First-principles data

We ran r²SCAN+rVV10 on Tl2CaNpS4 (P2/m) and found that its magnetic moment per atom is 0.0 μB per atom. When CoNiB (Aem2) (+1.5% biaxial strain in the (100) plane, other dimensions held) is calculated with GGA-PBEsol (remark: doubtful), the magnetic moment per atom is 0.2 μB per atom.